Computed values

## K₄Fe₁₂O₁₉(OH)₂ [#12]
r²SCAN+U results
ΔEf: -1.66 eV/atom

## NaYMnWO₆ [#2]
r2SCAN meta-GGA results
ΔEf: -2.66 eV/atom

## Ba2GdRuO6 [Fm-3m]
r2SCAN meta-GGA results
ΔEf: -2.71 eV/atom

## nickel aluminum oxide [#91]
r²SCAN+U results
ΔEf: -2.79 eV/atom
observed: NiAl2O4 (Fd-3m): formation enthalpy -1915.9 kJ/mol (298 K)

## Ca2Al3Ge [R-3m]
r2SCAN meta-GGA results
ΔEf: -0.41 eV/atom

## VNi [P4/nmm]
GGA-PBEsol results
ΔEf: -0.17 eV/atom

## In₃GaS₆ [#146]
r²SCAN+D3(BJ)-ATM results
ΔEf: -0.79 eV/atom

## VPtS₄ [#10]
rev-vdW-DF2 results
ΔEf: -0.65 eV/atom

## Tl₃CeAc₂Se₆ [#12]
r²SCAN+rVV10 results
ΔEf: -1.62 eV/atom

## K₂DyBiTe₄ [#10]
r²SCAN+rVV10 results
ΔEf: -1.19 eV/atom

## CoPt₅ [#189]
DFT-LDA results
remark: doubtful: it includes the strain energy of another functional's geometry
ΔEf: 0.06 eV/atom

## MgAs₂O₆ [#113]
DFT-LDA results
remark: doubtful: it includes the strain energy of another functional's geometry
ΔEf: -1.76 eV/atom